Mn2Ge (P6_3/mmc, hexagonal) (spin polarisation off) was studied in r²SCAN (remark: doubtful: it includes the strain energy of another functional's geometry), where its energy referenced to the solution from a ferromagnetic initial guess equals 799.0 meV per Mn atom.
Within r²SCAN, Ag3MnSe4 (I-42m, tetragonal) (AFM, alternating (110) planes) (remark: doubtful: it includes the strain energy of another functional's geometry) is found to have an energy referenced to the solution from a ferromagnetic initial guess of 127.2 meV per Mn atom.